Simulation summary

r2SCAN run on MgHf (#166) finished: absorption cross section per unit volume of a small sphere in water from 400 to 700 nm = 14 μm²/μm³, absorption cross section per unit volume of a small sphere in water from 700 to 1350 nm = 4.7 μm²/μm³
r2SCAN run on Ga3Sn5 (#123) finished: absorption cross section per unit volume of a small sphere in water from 400 to 700 nm = 4.4 μm²/μm³, absorption cross section per unit volume of a small sphere in water from 700 to 1350 nm = 0.85 μm²/μm³